When K2TlCo8Te8 in P4/mmm is calculated with DFT (r2SCAN), the largest atomic moment is 2.02 μB, the magnetisation is 0.00 T, the size of the spin polarisation at Fermi level is 0.00 % and the lead of parallel spins over the best other order is -26 meV per magnetic atom.
When KAgHgBr6 in P1 is calculated with r2SCAN+rVV10, the energy above hull is 57 meV/atom, the cohesive energy is 2.21 eV/atom, the density is 4.92 g/cm³ and the formation energy with spin-orbit coupling is -0.684 eV/atom.
When Ga3PAs2 in Imm2 is calculated with DFT-PBEsol, the bulk modulus is 74 GPa.
When SrNiAuZn2 in Cmcm is calculated with DFT (LDA), the volume is 18.1 Å³/atom.
When Nb4C3Cl2 in P-3m1 is calculated with r2SCAN+D4, the volume is 14.0 Å³/atom.
When SrBiO2Cl in Cmcm is calculated with DFT (r2SCAN), the isochoric specific heat at 298 K is 0.299 J/(g K).
We ran r2SCAN with HSE06 band edges on antimony at the germanium position (SbGe) in SrCu2GeS4 in P3221 and found that its emission width at 300 K (electron capture at charge +1) is 0.34 eV.
When C8H13NO5S in Cmc21 is calculated with r2SCAN+rVV10, the energy above hull is 234 meV/atom, the cohesive energy is 4.48 eV/atom and the density is 1.57 g/cm³.
When gamma-Ge3N4 in Fd-3m (+3% uniaxial strain along [111], other dimensions held) is calculated with TASK, the computed band gap is 2.69 eV.
We ran BEEF-vdW on lead at the indium position (PbIn) (4-fold site) in Au2CuIn2Sn in P-4m2 (site fraction 1/8) and found that its density of states within about 0.4 eV of the Fermi level is 0.375 states/eV per atom.
We ran DFT (r2SCAN) on Zr2Ni2AlSb in I-42d and found that its energy above hull is 0.0 meV/atom, its cohesive energy is 5.24 eV/atom, its density is 6.82 g/cm³ and its formation energy with spin-orbit coupling is -0.764 eV/atom.
We ran mBEEF on HfFeCd4 in F-43m (with the lattice vectors of HfFeZn4) and found that its computed band gap is 0.49 eV.
When Sc3PtGa2AlGe2 in Amm2 is calculated with DFT (r2SCAN), the field gradient Vzz (Ga) is -5.53 ×10²¹ V/m², the field gradient's asymmetry (Ga) is 0.43, the quadrupole coupling size (Ga) is 22.9 MHz, the highest NQR line (Ga) is 11.8 MHz, the field gradient Vzz (Al) is -2.28 ×10²¹ V/m² and the field gradient's asymmetry (Al) is 0.46.
When NbO in Pm-3m is calculated with DFT (r2SCAN), the shear modulus is 158 GPa and the Young's modulus is 394 GPa.
We ran r2SCAN+rVV10 shifted to the HSE06 gap on NaTaBr6 in R-3 and found that its onset of direct absorption at 1 per μm is 2.92 eV, its computed onset above band gap is 0.04 eV, its onset of direct absorption at 10 per μm is 3.05 eV, its direct absorption at 589 nm is 0.00 per μm and its efficiency of an ideal solar cell 0.5 μm thick by direct absorption is 5.3 %.
We ran r2SCAN+rVV10 on PdGeTe3 in C2/m and found that its hole mass (at 8° from [101]) is 0.44 m_e, its hole mass (at 18° from [10−1]) is 1.3 m_e and its hole mass (along b) is 2.0 m_e.
When ilmenite-type ZnGeO3 in R-3 is calculated with DFT-PBEsol, the energy of formation is -1.65 eV/atom.
When Na2PbMnBr8 in P2/m is calculated with r2SCAN+U+rVV10, the volume is 29.5 Å³/atom.
When NaMnAlO4 in Pmmn is calculated with DFT (r2SCAN), the net moment is 0.00 μB/atom.
We ran DFT (r2SCAN) on Nb3Mo2Fe in Cmmm and found that its volume is 16.1 Å³/atom.
When an interstitial copper atom (Cu_i) in B-tantalum(V) oxide is calculated with DD-RSH-CAM (remark: further charges may be stable), the transition level above valence band (+3/+2) is 1.09 eV, the transition level below conduction band (+3/+2) is 4.62 eV, the transition level above valence band (+2/+1) is 4.23 eV, the transition level below conduction band (+2/+1) is 1.48 eV, the transition level above valence band (+1/0) is 5.68 eV and the transition level below conduction band (+1/0) is 0.03 eV.
When Ag2BO2F in Cmcm is calculated with DFT (r2SCAN), the distance to the next valence band is 0.29 eV.
We ran DFT (r2SCAN) on Ra2EuRhO6 in Fm-3m and found that its computed band gap with spin-orbit coupling is 0.00 eV.
We ran DFT (r2SCAN) on ytterbium(II) iodide (YbI2) in Pnnm and found that its elastic Debye temperature is 134.3 K.